{"compound": "intermetallic Zr₂AuAl₃", "space_group": "R-3m, rhombohedral", "method": "DFT-r2SCAN", "remark": "metallic, and in good metals electrons carry most of the heat", "Wiedemann–Franz estimate of κe at T = 300 K [W m-1 K-1]": 16, "Pugh ratio (K/G)": 1.49, "P-wave velocity VP [km/s]": 5.93, "shear sound velocity [km/s]": 3.53, "average sound velocity [km/s]": 3.91, "ΘD [K]": 447, "theoretical minimum κL [W m-1 K-1]": 1.1}
{"compound": "intermetallic La₃Pt₂CuIn₃", "space_group": "P-62m, hexagonal", "method": "DFT-r2SCAN", "remark": "metallic, and in good metals electrons carry most of the heat", "Wiedemann–Franz estimate of κe at T = 300 K [W m-1 K-1]": 18, "Pugh ratio (K/G)": 2.38, "P-wave velocity VP [km/s]": 3.74, "shear sound velocity [km/s]": 1.94, "average sound velocity [km/s]": 2.17, "ΘD [K]": 225, "theoretical minimum κL [W m-1 K-1]": 0.51}
{"compound": "intermetallic Ca₂Pd₃Ga", "space_group": "R-3m, rhombohedral", "method": "DFT-r2SCAN", "remark": "metallic, and in good metals electrons carry most of the heat", "Wiedemann–Franz estimate of κe at T = 300 K [W m-1 K-1]": 48, "Pugh ratio (K/G)": 2.58, "P-wave velocity VP [km/s]": 4.57, "shear sound velocity [km/s]": 2.31, "average sound velocity [km/s]": 2.59, "ΘD [K]": 290, "theoretical minimum κL [W m-1 K-1]": 0.72}
{"compound": "D022 HfAl₃", "method": "DFT-r2SCAN", "remark": "metallic, and in good metals electrons carry most of the heat", "Wiedemann–Franz estimate of κe at T = 300 K [W m-1 K-1]": 77, "Pugh ratio (K/G)": 1.22, "P-wave velocity VP [km/s]": 6.15, "shear sound velocity [km/s]": 3.85, "average sound velocity [km/s]": 4.24, "ΘD [K]": 491, "theoretical minimum κL [W m-1 K-1]": 1.2}
{"compound": "manganese silicide Mn₃Si", "space_group": "Fm-3m, cubic", "method": "DFT-r2SCAN", "remark": "metallic, and in good metals electrons carry most of the heat", "carrier thermal conductivity LσT at 300 K calculated with PBEsol [W m-1 K-1]": 18, "Pugh ratio (K/G)": 2.39, "P-wave velocity VP [km/s]": 6.51, "shear sound velocity [km/s]": 3.37, "average sound velocity [km/s]": 3.77, "ΘD [K]": 501, "theoretical minimum κL [W m-1 K-1]": 1.5}
{"compound": "TaSiSb", "space_group": "P4/nmm, tetragonal", "method": "DFT-r2SCAN", "remark": "metallic, and in good metals electrons carry most of the heat", "Wiedemann–Franz estimate of κe at T = 300 K [W m-1 K-1]": 25, "Pugh ratio (K/G)": 1.42, "P-wave velocity VP [km/s]": 5.32, "shear sound velocity [km/s]": 3.21, "average sound velocity [km/s]": 3.55, "ΘD [K]": 402, "theoretical minimum κL [W m-1 K-1]": 0.94}
{"compound": "W13Mo3", "space_group": "Amm2", "method": "DFT-r2SCAN", "remark": "metallic, and in good metals electrons carry most of the heat", "Wiedemann–Franz estimate of κe at T = 300 K [W m-1 K-1]": 110, "Pugh ratio (K/G)": 2.00, "P-wave velocity VP [km/s]": 5.44, "shear sound velocity [km/s]": 2.98, "average sound velocity [km/s]": 3.32, "ΘD [K]": 394, "theoretical minimum κL [W m-1 K-1]": 1.0}
{"compound": "intermetallic Cu₄Al", "space_group": "P2₁3, cubic", "method": "DFT-r2SCAN", "remark": "metallic, and in good metals electrons carry most of the heat", "Wiedemann–Franz estimate of κe at T = 300 K [W m-1 K-1]": 43, "Pugh ratio (K/G)": 2.63, "P-wave velocity VP [km/s]": 5.35, "shear sound velocity [km/s]": 2.69, "average sound velocity [km/s]": 3.01, "ΘD [K]": 390, "theoretical minimum κL [W m-1 K-1]": 1.1}
{"compound": "intermetallic ZrIn₆", "space_group": "Fm-3m, cubic", "method": "DFT-r2SCAN", "remark": "metallic, and in good metals electrons carry most of the heat", "Wiedemann–Franz estimate of κe at T = 300 K [W m-1 K-1]": 19, "Pugh ratio (K/G)": 2.54, "P-wave velocity VP [km/s]": 3.57, "shear sound velocity [km/s]": 1.81, "average sound velocity [km/s]": 2.03, "ΘD [K]": 207, "theoretical minimum κL [W m-1 K-1]": 0.47}
{"compound": "intermetallic Tm₃Os", "space_group": "Pnma, orthorhombic", "method": "DFT-r2SCAN", "remark": "metallic, and in good metals electrons carry most of the heat", "Wiedemann–Franz estimate of κe at T = 300 K [W m-1 K-1]": 6.9, "Pugh ratio (K/G)": 2.13, "P-wave velocity VP [km/s]": 3.25, "shear sound velocity [km/s]": 1.75, "average sound velocity [km/s]": 1.95, "ΘD [K]": 199, "theoretical minimum κL [W m-1 K-1]": 0.44}
{"compound": "intermetallic HfTi₃Cu₂", "space_group": "P4mm, tetragonal", "method": "DFT-r2SCAN", "remark": "metallic, and in good metals electrons carry most of the heat", "Wiedemann–Franz estimate of κe at T = 300 K [W m-1 K-1]": 20, "Pugh ratio (K/G)": 2.21, "P-wave velocity VP [km/s]": 5.21, "shear sound velocity [km/s]": 2.76, "average sound velocity [km/s]": 3.09, "ΘD [K]": 365, "theoretical minimum κL [W m-1 K-1]": 0.94}
{"compound": "intermetallic ZrAgInSn", "space_group": "Pmmm, orthorhombic", "method": "DFT-r2SCAN", "remark": "metallic, and in good metals electrons carry most of the heat", "Wiedemann–Franz estimate of κe at T = 300 K [W m-1 K-1]": 47, "Pugh ratio (K/G)": 2.42, "P-wave velocity VP [km/s]": 4.15, "shear sound velocity [km/s]": 2.14, "average sound velocity [km/s]": 2.40, "ΘD [K]": 259, "theoretical minimum κL [W m-1 K-1]": 0.62}
{"compound": "intermetallic MgZnSn", "space_group": "F-43m, cubic", "method": "DFT-r2SCAN", "remark": "metallic, and in good metals electrons carry most of the heat", "Wiedemann–Franz estimate of κe at T = 300 K [W m-1 K-1]": 50, "Pugh ratio (K/G)": 1.88, "P-wave velocity VP [km/s]": 4.28, "shear sound velocity [km/s]": 2.39, "average sound velocity [km/s]": 2.66, "ΘD [K]": 284, "theoretical minimum κL [W m-1 K-1]": 0.65}
{"compound": "Mg2ZrZn6", "space_group": "P6/mmm", "method": "DFT-r2SCAN", "remark": "metallic, and in good metals electrons carry most of the heat", "carrier thermal conductivity LσT at 300 K calculated with PBEsol [W m-1 K-1]": 31, "Pugh ratio (K/G)": 2.04, "P-wave velocity VP [km/s]": 4.72, "shear sound velocity [km/s]": 2.57, "average sound velocity [km/s]": 2.87, "ΘD [K]": 334, "theoretical minimum κL [W m-1 K-1]": 0.84}
{"compound": "ScNi2P2", "space_group": "I4/mmm", "method": "DFT-r2SCAN", "remark": "metallic, and in good metals electrons carry most of the heat", "Wiedemann–Franz estimate of κe at T = 300 K [W m-1 K-1]": 44, "Pugh ratio (K/G)": 2.04, "P-wave velocity VP [km/s]": 6.99, "shear sound velocity [km/s]": 3.81, "average sound velocity [km/s]": 4.25, "ΘD [K]": 539, "theoretical minimum κL [W m-1 K-1]": 1.5}